First-principles data

Crystal; Theory; Result
film of hexagonal V2AlC(0001) on hexagonal LiO(11-20); r2SCAN+rVV10; "shortest nearest-neighbor distance across the interface 1.94 Å; interface dipole barrier 1.52 eV"
Fd-3m ZnGa2O4(100) on Fm-3m GeTe(100); r2SCAN+rVV10; "shortest nearest-neighbor distance across the interface 1.89 Å; interface dipole barrier 0.81 eV"
film of orthorhombic CoB(210) on cubic C(100); r2SCAN+rVV10; shortest nearest-neighbor distance across the interface 1.58 Å
film of tetragonal PdHg(101) on tetragonal AgYTe2(100); r2SCAN+rVV10; "shortest nearest-neighbor distance across the interface 2.63 Å; interface dipole barrier -0.68 eV"